Calculated properties

With r²SCAN, we obtain for YSbTe<sub>4</sub> (space group #129) a plasma frequency ω<sub>p</sub> along a of 8.31 eV, a Drude plasma frequency for E ∥ b of 8.31 eV, a Drude plasma frequency for E ∥ c of 0.60 eV and a largest minus smallest plasma energy calculated with r2SCAN of 7.71 eV. With r²SCAN+rVV10, we obtain for SrIrAs (space group P213) a plasma frequency ω<sub>p</sub> along a of 2.59 eV, a Drude plasma frequency for E ∥ b of 2.59 eV, a Drude plasma frequency for E ∥ c of 2.59 eV and a maximum plasma frequency over all directions of 2.59 eV.